First-principles data

Formula & Symmetry & Theory & Remark & Result \\
\hline
Mg3CdO4 & Pm-3m & MACE-MPA-0 (machine-learned potential) & - & unit-cell volume 87.63 Å³; number of formula units Z 1 \\
tetragonal niobium arsenide & I4_1md & TPSS & - & unit-cell volume 141.5 Å³; number of formula units Z 4 \\
triclinic Sn2Sb2Te5 & P1 & DFT-PBEsol & - & unit-cell volume (9 atoms) 290.9 Å³ \\
monoclinic Ge6SSe2Te3 & C2/m & DFT-PBEsol & - & unit-cell volume (Z = 2) 551.8 Å³ \\
tetragonal Ti2SiSbTe2 & P-4m2 & DFT (LDA) & - & unit-cell volume 118.3 Å³; number of formula units Z 1; volume per atom 19.72 Å³ \\
monoclinic Cd3AlGa2Bi3Te3 & Cc & DFT-PBEsol & - & unit-cell volume 1582 Å³; number of formula units Z 4; volume per atom 32.95 Å³ \\
TaMoCuPt & Pmmm & DFT-r2SCAN & - & unit-cell volume 60.08 Å³; number of formula units Z 1 \\
KNaCa2Br6 & R3 & DFT-HSE06 & - & unit-cell volume (hexagonal axes, 30 atoms) 1014 Å³ \\
tetragonal ordered HgS0.5Se0.5 & I-42d & Stillinger-Weber (force field) & - & unit-cell volume 425.3 Å³; number of atoms in the cell 16 \\
trigonal potassium silver zirconium fluoride (KAgZrF6) & P312 & SCAN+rVV10 & - & unit-cell volume (Z = 1) 157.6 Å³ \\
hexagonal indium selenide bromide & P6_3mc & PBEsol+D3 & - & unit-cell volume 161.9 Å³; number of atoms in the cell 6; volume per atom 26.98 Å³ \\
monoclinic silver manganese telluride (AgMnTe2) & Cm & MACE-MPA-0 (machine-learned potential) & doubtful & unit-cell volume (Z = 2) 219.5 Å³ \\
tetragonal copper silver bromide (CuAgBr2) & P4/mmm & PET-OMAD-S (machine-learned potential) & - & unit-cell volume 83.41 Å³; number of atoms in the cell 4; volume per atom 20.85 Å³ \\
tetragonal pentatantalum trisilicide & - & rSCAN & - & unit-cell volume 506.2 Å³; number of formula units Z 4 \\
GaAlB2P4 & Amm2 & DFT-PBEsol & - & unit-cell volume 249.4 Å³; number of formula units Z 2; volume per atom 15.59 Å³ \\
monoclinic silver iron chloride (Ag3FeCl6) & C2/m & r2SCAN+rVV10 & - & unit-cell volume 438.8 Å³; number of atoms in the cell 20 \\